orthorhombic magnesium silicon nitride (space group Pna21) was studied in r2SCAN, where its specific heat capacity at room temperature equals 0.760 J/(g K).
Within r2SCAN, ZnYPO (space group R-3m) is found to have a specific heat capacity at room temperature of 0.440 J/(g K).
tetragonal yttrium oxide fluoride (space group P4/nmm) was studied in r2SCAN, where its specific heat capacity at room temperature equals 0.513 J/(g K).
cubic SrF2 (space group Fm-3m) was studied in r2SCAN, where its specific heat capacity at room temperature equals 0.555 J/(g K).
Within r2SCAN, hexagonal diamond elemental silicon is found to have a specific heat capacity at room temperature of 0.707 J/(g K).